Calculated properties

Q: What does SevenNet-0 (machine-learned potential) give for ScFeC2 in Amm2?
A: The unit cell volume (Z = 2) is 86.76 Å³.

Task: estimate the r2SCAN result for RuRh5Al6 in Immm.
Answer: volume of the conventional unit cell (24 atoms) 316.1 Å³

Task: estimate the PBEsol result for Ta5W4Ru in P4/mmm.
Answer: cell volume 163.1 Å³, number of formula units Z 1 and volume per atom 16.31 Å³

Task: estimate the r2SCAN result for Na3AlP2 in Ibam.
Answer: unit-cell volume 535.4 Å³, number of atoms in the cell 24 and volume per atom 22.31 Å³

Task: estimate the PBEsol result for TiTa in P-6m2.
Answer: unit cell volume (Z = 1) 34.81 Å³

Task: estimate the AM05 result for rock-salt MgS in Fm-3m.
Answer: cell volume (8 atoms) 139.5 Å³ and volume per atom 17.43 Å³

Q: What does r2SCAN give for β-BaCu4S3?
A: The unit cell volume is 574.7 Å³ and the number of atoms in the cell is 32.

Q: What does PBE give for Al12As9SbP2 in Pm?
A: The cell volume (Z = 1) is 564.5 Å³.

Q: What does mBEEF give for Ti3Rh in Cmcm?
A: The volume of the unit cell is 247.2 Å³ and the number of formula units Z is 4.

Task: estimate the PET-OMAD-S (machine-learned potential) result for BeHg4Te5 in Cm.
Answer: unit-cell volume 641.2 Å³ and number of atoms in the cell 20

Task: estimate the r2SCAN result for La3RuC4 in C2/m.
Answer: cell volume 284.2 Å³ and number of formula units Z 2

Task: estimate the SevenNet-0 (machine-learned potential) result for Cu2InAlO4 in C2/m.
Answer: cell volume (16 atoms) 196.2 Å³